First-principles data

| Formula | Symmetry | System | Theory | Remark | Result |
|---|---|---|---|---|---|
| Cu1 La1 Si2 Zn1 | I-4m2 | - | DFT-r2SCAN | metallic, and in good metals electrons carry most of the heat | B/G 1.61; longitudinal speed of sound 5.52 km/s; transverse speed of sound 3.21 km/s; average acoustic velocity 3.57 km/s; Debye temperature θ_D 407 K; minimal lattice thermal conductivity (k_min) 0.98 W/mK |
| Ge5SSe3Te | R3m | - | DFT-HSE06 | - | calculated smallest valence-to-conduction band gap at the same k-point 0.539 eV |
| C1 Cu1 N1 | P6mm | (11-20) in-plane biaxial strain of +2.4%, no out-of-plane cell relaxation | BLYP | doubtful: it relaxed to a cell whose proportions differ from the given one's by over 8% | harmonic average of the effective mass of holes over crystal directions 3.382 m0; E(ε) − E(0) 16.77 meV per atom; avg. in-plane stress (+ = tension) 5.291 GPa |
| O12 Y4 Zr3 | P-1 | - | DFT-r2SCAN | - | highest principal lattice thermal conductivity (LTC) at 300 K from an r2SCAN phonon BTE calculation 7.34 W/mK |
| Bi1 In1 | Immm | - | r2SCAN+rVV10 | - | absorption cross section per particle volume (C_abs/V) for a small sphere immersed in water, 400 to 700 nm 6.4 μm²/μm³; absorption cross section per particle volume (C_abs/V) for a small sphere immersed in water, 700 to 1350 nm 2.9 μm²/μm³ |
| B14 Cl2 Li10 O25 | F23 | - | DFT-r2SCAN | signs depend on the cell's orientation | ionic Pockels coefficient r41 -0.44 pm/V |
| Mn2CoGe | P4/mmm | -1.5% biaxial strain in the (001) plane | PBEsol+DMFT | - | max. long-lived d moment (PM state) 2.282 μ_B; largest instantaneous d-shell magnetic moment 2.803 μ_B |
| La12 Na1 O24 Sn2 V1 | R3 | - | DFT-r2SCAN | - | volume per atom 16.7 Å³/atom |
| Cd2 F2 S1 | P42/nmc | - | DFT-HSE06 | - | calculated VBM–CBM gap 2.24 eV |
| brannerite-type ZnV2O6 | C2/m | vanadium-site silicon | r2SCAN with HSE06 band edges | - | emission FWHM at 300 K for electron capture in charge state 0 0.64 eV |
| EuCo2(AsO4)2 | R-3 | - | r2SCAN+U | - | volume per atom 12.2 Å³/atom |
| Bi2 Hf3 Ni4 Sb2 | I-42m | - | DFT-r2SCAN | - | electron density-of-states effective mass 1.8 m0; electron effective density of states (Nc) at 300 K 6.3e+19 cm^-3; energy difference between the first and second conduction bands 0.00 eV; effective mass (holes) 0.89 m0; hole DOS effective mass 2.1 m0; effective density of states in the valence band at 300 K 7.4e+19 cm^-3 |
| B2 ScCu | - | - | G0W0@r2SCAN | - | G0W0 electron lifetime at 2 eV 3.6 fs; G0W0 electron inelastic mean free path at 2 eV 1.3 nm; G0W0 electron inelastic mean free path at 5 eV 0.3 nm; G0W0 quasiparticle lifetime of holes 2 eV below the Fermi level 4.2 fs; hole IMFP at 2 eV (G0W0) 1.9 nm |
| Ag1 Hg1 Se2 | R-3m | - | r2SCAN+rVV10 | - | net magnetic moment μ 0.00 μ_B/atom |
| Al2 Co3 O8 | R-3m | - | DFT-r2SCAN | - | site magnetic moment (max.) 0.21 μ_B; magnetization 0.10 T; Fermi-level spin polarization magnitude 100 %; energy advantage of parallel spin alignment over the best alternative arrangement 4 meV per magnetic atom |
| Sr3Cr2O8 | P1 | - | r2SCAN+U shifted to the HSE06 gap | - | calculated onset energy in excess of the band gap E_g 0.07 eV; optical absorption edge at 10 μm⁻¹ (direct transitions only) 2.50 eV; optical absorption coefficient for vertical transitions at a wavelength of 589 nm 0.00 per μm; ideal PCE at 0.5 μm absorber thickness (direct transitions only) 10.6 % |